Crystal & Space group & System & Method & Remark & Result \\
\hline
potassium monouranate & I4/mmm, #139 & p-type carriers & HSE06 + spin-orbit coupling & - & (PF/τ)_max (300 K) 17 ×10¹⁰ W/(m K² s); (PF/τ)_max (600 K) 34 ×10¹⁰ W/(m K² s); (PF/τ)_max (900 K) 48 ×10¹⁰ W/(m K² s) \\
L10 MnGa & P4/mmm & - & r²SCAN+rVV10 & not the ground state; doubtful: it relaxed to a cell whose proportions differ from the given one's by over 8% & N(E) within ~0.4 eV of EF 0.603 states/eV per atom; largest local spin magnetic moment μ_spin 3.781 Bohr magnetons; orbital magnetic moment of the most magnetic element 0.011 Bohr magnetons \\
Ba2Ru2P2N & C2/m & - & r²SCAN & - & Drude plasma energy ħΩ_p 2.69 eV; √⟨v_F²⟩ 3.72 ×10⁵ m/s; bulk resistivity × electron mean free path 27.1 ×10⁻¹⁶ Ω m²; minimum plasma frequency 1.65 eV; ħω_p (max) 3.18 eV; resistivity–mean free path product along the best axis 20.0 ×10⁻¹⁶ Ω m² \\
Cu1 Zn5 & Cm, #8 & - & r²SCAN & - & C11 209 GPa; C12 73.0 GPa; C13 65.2 GPa; C22 164 GPa; C23 71.0 GPa; C33 185 GPa \\
AlInP₂(112) (P-4m2) [zincblende (110)] with a SnO₂(100) (P4₂/mnm) overlayer & - & - & r²SCAN+rVV10 & - & work of interfacial separation 1.43 J m-2; shortest nearest-neighbour distance across the interface 1.68 Å; dipole potential step across the interface 0.437 eV \\
Pd1 Te4 Ti2 & C2/m, #12 & - & PET-OMat-S (machine-learned potential) & without LO-TO splitting & highest-frequency Γ mode without LO–TO splitting 253 cm-1 \\
As2 K2 Si1 & Ibam, #72 & - & DD-RSH-CAM with spin-orbit coupling & - & computed energy by which the lowest direct gap exceeds the band gap with the DD-RSH-CAM functional 0.41 eV \\
SiS2-type beryllium dibromide & - & - & r²SCAN+rVV10 & - & C11 14.2 GPa; C12 8.5 GPa; C13 3.0 GPa; C22 15.5 GPa; C23 6.5 GPa; C33 55.0 GPa \\
Rb2IF7 & C2/c & - & r²SCAN & - & Rb 4p orbital occupancy per atom 6.0; normalized first moment of the occupied Rb 4p projected density of states about the VBM -7.94 eV; I 5p orbital occupancy per atom 1.8; normalized first moment of the occupied I 5p projected density of states about the VBM -6.24 eV; F 2p orbital occupancy per atom 5.6; normalized first moment of the occupied F 2p projected density of states about the VBM -2.73 eV \\
C3 Cs1 Mn1 N3 S3 & P2₁/c, #14 & - & HSE06 & - & computed direct gap Eg^dir 4.27 eV \\
Rh3 Si4 Y2 Zn1 & P-4m2, #115 & - & r²SCAN & - & mean net atomic charge of Y from Bader analysis 1.77 e; mean net atomic charge of Rh from Bader analysis -1.54 e; mean net atomic charge of Zn from Bader analysis 0.08 e; mean net atomic charge of Si from Bader analysis 0.25 e \\
Ca1 Cu1 Li1 S2 & P3m1, #156 & - & r²SCANh & - & formation energy per atom -1.5 eV per atom \\
Ba2Ti4O9F2 & C2/m & - & r²SCAN & - & shear modulus of elasticity 68.5 GPa; Young's modulus E 176 GPa; Poisson's ratio 0.28; mass per unit volume 4.97 g/cm³; incompressibility K 133 GPa; elastic anisotropy (universal index) 0.47 \\
Fe1 Ge2 Mn1 Sc2 & Ibam, #72 & - & r²SCAN & - & magnetic moment 0.0 μ_B/atom \\
Sb4 Th3 & I-43d, #220 & calculated at 300 K & r²SCAN+rVV10 & - & frequency below which phonons contribute 50% of κL 45 cm-1; frequency below which phonons contribute 90% of κL 89 cm-1 \\
Al1 Sb2 Y6 & P-62m, #189 & - & r²SCAN+rVV10 & - & Y 4d PDOS at EF (states/eV/Y atom) 0.83; Al 3p PDOS at EF (states/eV/Al atom) 0.22; Sb 5s PDOS at EF (states/eV/Sb atom) 0.005; Sb 5p PDOS at EF (states/eV/Sb atom) 0.076 \\
Cr1 Hf3 Se8 & R-3m, #166 & - & r²SCAN+rVV10 & - & shear modulus of elasticity 14.4 GPa; Young's modulus E 38.0 GPa; Poisson's ratio 0.32; mass per unit volume 6.86 g/cm³; incompressibility K 29.6 GPa; elastic anisotropy (universal index) 8.2 \\
Ge1 P4 Sn1 Zn2 & I-4, #82 & temperature: 300 & Boltzmann equation in r²SCAN+rVV10 & - & direction-averaged lattice thermal conductivity κL at 300 K from dispersion-corrected r2SCAN 34.6 W/(m·K); lattice contribution to the thermal conductivity along the least conducting axis at 300 K, calculated by solving the BTE with the r²SCAN functional 33.84 W/(m·K); κL anisotropy (max/min) at 300 K from the r²SCAN phonon BTE 1.04; average phonon broadening relative to mode frequency at 300 K from the BTE with the r2SCAN functional 0.55 %; relative coherence contribution to the lattice thermal conductivity at 300 K (BTE, r2SCAN) 0.21 % \\
In2 O5 Sn1 & Cmcm, #63 & Sn antisite on the In site, growth conditions giving the lowest defect formation energy & r²SCAN with HSE06 band edges & - & formation energy at the VBM for charge state +1 -2.96 eV; formation energy at the VBM for charge state 0 -0.07 eV \\
Ga2Si2O7 & C2/c & - & HSE06 & - & computed direct gap Eg^dir 5.98 eV \\
Fe4CoGa & P4/mmm & - & r²SCAN & - & g(EF) 0.54 per eV per atom \\
Al2 Pd1 Pt2 Zn1 Zr3 & Amm2, #38 & - & r²SCAN & - & computed Eg^SOC 0.00 eV \\
glassy Si₂₄.₅Y₁₅O₃₈.₁N₂₂.₄ & - & - & r²SCAN with HSE06's shift & a learned potential made the glass & computed Tauc band gap 4.753 eV; n(633 nm) 1.910 \\
Ag1 Ba1 Mg3 & P6₃/mmc, #194 & - & r²SCAN & - & absorptive part of the interband relative permittivity at 0.5 eV 61; absorptive part of the interband relative permittivity at 0.75 eV 33; absorptive part of the interband relative permittivity at 1 eV 30; absorptive part of the interband relative permittivity at 1.25 eV 23; absorptive part of the interband relative permittivity at 1.5 eV 18; absorptive part of the interband relative permittivity at 2 eV 13 \\